Simulation summary

Q: What does r2SCAN+rVV10 give for niobium tungsten molybdenum selenide (NbWMoSe6) [P3m1, trigonal]?
A: The cell volume is 189.5 Å³ and the number of atoms in the cell is 9.

Q: What does r2SCAN+rVV10 give for TiSiOF6 [P1, triclinic]?
A: The cell volume is 912.2 Å³ and the number of atoms in the cell is 72.

Q: What does GGA-PBE give for Sc2MnFeO6 [R3] (remark: not the ground state)?
A: The cell volume (hexagonal axes, Z = 3) is 325.9 Å³ and the volume per atom is 10.86 Å³.

Q: What does r²SCAN give for terbium nickel boride (Tb3Ni19B10) [C2/m, monoclinic]?
A: The cell volume (Z = 2) is 649.0 Å³.